r2SCAN meta-GGA predicts that cerium bismuth hafnium oxide (CeBiHf10O24) in P1 has a volume of the unit cell of 866.2 Å³, a number of formula units Z of 2 and a volume per atom of 12.03 Å³.
r²SCAN+rVV10 gives In3AsS3 in Cm a volume of the unit cell (14 atoms) of 382.8 Å³ and a volume per atom of 27.34 Å³.
DFT-LDA gives alpha-aluminum a volume of the unit cell of 62.33 Å³ and a number of atoms in the cell of 4.
DFT (PBE) predicts that tantalum niobium sulfide (TaNbS5) in I4mm has a volume of the unit cell of 482.0 Å³, a number of formula units Z of 2 and a volume per atom of 34.43 Å³.
DFT (PBEsol) predicts that MgCd3Zn2Se6 in P1 has a volume of the unit cell of 308.7 Å³ and a number of atoms in the cell of 12.
DFT (PBE) gives B32 LiZn a volume of the unit cell of 234.4 Å³, a number of atoms in the cell of 16 and a volume per atom of 14.65 Å³.
DFT (PBE) gives Ca2MgBiH4 in P4/mmm a volume of the unit cell (8 atoms) of 125.6 Å³.
r2SCAN meta-GGA gives scandium zirconium niobium nitride (Sc2ZrNbN4) in P2/m a volume of the unit cell of 90.32 Å³ and a number of formula units Z of 1.
HSE06 hybrid DFT predicts that calcium zinc oxide (CaZn7O8) in Cm has a volume of the unit cell (Z = 2) of 401.0 Å³.
r2SCAN meta-GGA gives WMoB4 in R3m a volume of the unit cell (hexagonal axes) of 164.2 Å³ and a number of atoms in the cell of 18.
HSE06 hybrid DFT gives Na3WO3F3 in R3 a volume of the unit cell (hexagonal axes) of 404.7 Å³ and a number of formula units Z of 3.
r2SCAN meta-GGA gives Zn6GeO8 in Fm-3m a volume of the unit cell (60 atoms) of 612.6 Å³.
DFT (PBEsol) gives gallium aluminum nitride (Ga2AlN3) in Cm a volume of the unit cell of 265.6 Å³ and a number of atoms in the cell of 24.
DFT (PBE) gives lanthanum titanium silicide (LaTiSi) in I4/mmm a volume of the unit cell of 277.6 Å³, a number of formula units Z of 4 and a volume per atom of 23.13 Å³.
vdW-DF2 predicts that 2H-AuAlO2 in P63/mmc has a volume of the unit cell (Z = 2) of 99.43 Å³ and a volume per atom of 12.43 Å³.
DFT (PBEsol) predicts that Lu4S2TeSeH4 in C2/m has a volume of the unit cell of 359.3 Å³, a number of atoms in the cell of 24 and a volume per atom of 14.97 Å³.
DFT-LDA gives zinc-blende ZnTe a volume of the unit cell of 213.1 Å³, a number of atoms in the cell of 8 and a volume per atom of 26.64 Å³.
DFT (PBEsol) gives indium aluminum gallium phosphide (In3AlGa2P6) in Cm a volume of the unit cell of 544.4 Å³ and a number of atoms in the cell of 24.
DFT (PBEsol) predicts that TaNbCN in C2/m has a volume of the unit cell of 173.3 Å³ and a number of atoms in the cell of 16.
MACE-MPA-0+D3(BJ) (machine-learned potential) gives tetragonal BiOBr in P4/nmm a volume of the unit cell (6 atoms) of 123.8 Å³.
r²SCAN+SOC predicts that Ga3AlN3As in P3m1 has a volume of the unit cell (Z = 1) of 108.4 Å³.
DFT (PBE) gives cubic vanadium carbide a volume of the unit cell (8 atoms) of 72.45 Å³.
HSE06 hybrid DFT predicts that Rb2TeCl4Br2 in I4/mmm has a volume of the unit cell of 603.9 Å³ and a number of formula units Z of 2.
r2SCAN meta-GGA gives V2ZnC MAX phase a volume of the unit cell of 94.32 Å³ and a number of formula units Z of 2.